First-principles data

With r2SCAN, we obtain for Pd2Pt6In (C2/m, #12) an interband ε2 (3 eV) of 11 and an interband ε2 (5 eV) of 5.0.
Calculations on RhCuZn3 (Cmcm, #63) with r2SCAN yield an interband ε2 (3 eV) of 11 and an interband ε2 (5 eV) of 7.6.